r²SCAN gives VRuIrPt (Pmmm) an ε1 at 633 nm of -2.0 and an absorptive part ε2 of the complex permittivity for 633 nm light of 52.

r2SCAN+rVV10 predicts that MnN2Se2 (C2/m) (remark: may be too low, without LO-TO splitting) has a maximum phonon frequency of 2400 cm-1.

r2SCAN+U shifted to the HSE06 gap gives TlSrUBr6 (P-31c) an absorption threshold for vertical transitions at α = 1 μm⁻¹ of 3.04 eV, a calculated absorption threshold measured from the band-gap energy of 0.02 eV, an absorption threshold for vertical transitions at α = 10 μm⁻¹ of 3.53 eV, an α_dir(589 nm) of 0.00 per μm and an ideal PCE at 0.5 μm absorber thickness (direct transitions only) of 4.0 %.

r²SCAN predicts that Ba3Ga3Si (Imm2) has a 5p orbital population per Ba atom (occupied states) of 6.0, an occupied Ba 5p band center relative to the Fermi level of -13.87 eV, a 4s orbital population per Ga atom (occupied states) of 1.3, an occupied Ga 4s band center relative to the Fermi level of -5.85 eV, a 4p orbital population per Ga atom (occupied states) of 2.8 and an occupied Ga 4p band center relative to the Fermi level of -1.71 eV.